Sr2Ga6O11 (space group Pnnm)
functional: DFT (r2SCAN)
conventional cell volume (Z = 4): 975.8 Å³

Ba₃InCl₃F₆ (space group No. 176)
functional: DFT (r2SCAN)
cell volume V: 529.1 Å³
number of atoms in the cell: 26

KAgCuF6 (space group C2/c)
functional: DFT (r2SCAN)
unit cell volume: 529.2 Å³
number of formula units Z: 4
volume per atom: 14.70 Å³

AlTa2O6 (space group P42/mnm)
functional: PBE0
conventional cell volume: 191.9 Å³
number of formula units Z: 2
volume per atom: 10.66 Å³

RuTcI₄Cl₂ (space group No. 12)
functional: r2SCAN+rVV10
unit cell volume: 491.7 Å³
number of atoms in the cell: 16

Lu₂Se₃ (space group No. 15)
functional: DFT (r2SCAN)
conventional cell volume: 538.8 Å³
number of atoms in the cell: 20

Ta₃Ga₂ (space group No. 127)
functional: DFT (PBE)
unit cell volume: 168.7 Å³
number of formula units Z: 2

NaFe₄Sb₁₂ (space group No. 8)
functional: DFT (r2SCAN)
volume of the unit cell: 822.5 Å³
number of atoms in the cell: 34

Li₃AsSe₄ (space group No. 121)
functional: r2SCAN+rVV10
unit cell volume (Z = 2): 375.2 Å³

MgCu₂Zn₃ (space group No. 191)
functional: hybrid DFT (HSE06)
volume of the unit cell (6 atoms): 92.47 Å³

ScGe₂SbS₅ (space group No. 8)
functional: DFT (PBEsol)
unit-cell volume: 388.4 Å³
number of formula units Z: 2

TiCl₃ (space group No. 9)
functional: r2SCAN+U+rVV10
unit cell volume (Z = 8): 745.9 Å³

NiSnF₆ (space group No. 148)
functional: DFT (PBE)
unit cell volume (hexagonal axes): 337.2 Å³
number of formula units Z: 3

AgCu₅Al₆ (space group No. 47)
functional: DFT (PBE)
unit cell volume (12 atoms): 170.4 Å³

Si (space group No. 164)
functional: DFT (r2SCAN)
unit-cell volume: 1421 Å³
number of atoms in the cell: 66
volume per atom: 21.53 Å³

HfNi₂As₂ (space group No. 139)
functional: DFT-LDA
cell volume V: 143.1 Å³
number of formula units Z: 2

Sr₂MnRuO₆ (space group No. 124)
functional: r2SCAN+U
volume of the unit cell: 240.8 Å³
number of atoms in the cell: 20

TaNbBi₂ (space group No. 44)
functional: DFT (PBEsol)
cell volume V (8 atoms): 178.8 Å³
volume per atom: 22.35 Å³

Ti2GeWN6 (space group P21/c)
functional: DFT (r2SCAN)
conventional cell volume (80 atoms): 971.2 Å³

LiZn2GaS4 (space group I-42m)
functional: r2SCAN0
conventional cell volume (Z = 2): 313.7 Å³
volume per atom: 19.60 Å³

NbMoN2 (space group P3m1)
functional: DFT (PBE)
conventional cell volume: 83.98 Å³
number of formula units Z: 2

Cr₂SnO₆ (space group No. 41)
functional: PBE+U
unit-cell volume: 363.2 Å³
number of formula units Z: 4
volume per atom: 10.09 Å³

Ca₄Al₃Ge (space group No. 25)
functional: DFT (r2SCAN)
conventional cell volume: 219.4 Å³
number of atoms in the cell: 8

Ra₂GaSbS₅ (space group No. 62)
functional: r2SCAN+rVV10
unit-cell volume (Z = 4): 1023 Å³

SbF₃ (space group No. 40)
functional: MACE-MPA-0+D3(BJ) (machine-learned potential)
unit-cell volume (Z = 4): 269.8 Å³

La₃CoSn (space group No. 221)
functional: DFT (r2SCAN)
unit cell volume: 147.5 Å³
number of atoms in the cell: 5

MgZrIrCo (space group No. 216)
functional: MACE-MPA-0 (machine-learned potential)
unit cell volume: 255.6 Å³
number of formula units Z: 4

Pd₂ZnSi₂ (space group No. 12)
functional: DFT (PBEsol)
unit cell volume (10 atoms): 157.5 Å³
volume per atom: 15.75 Å³

Nb₃Ir (space group No. 223)
functional: DFT-LDA
unit cell volume (Z = 2): 131.1 Å³

MoW₂Se₃Te₃ (space group No. 156)
functional: r2SCAN+rVV10
cell volume V: 209.7 Å³
number of atoms in the cell: 9

Nb₅Ir (space group No. 65)
functional: r2SCAN-L
cell volume V: 208.3 Å³
number of formula units Z: 2

ZnPbP2 (space group I-42d)
functional: GAM
volume of the unit cell: 396.8 Å³
number of atoms in the cell: 16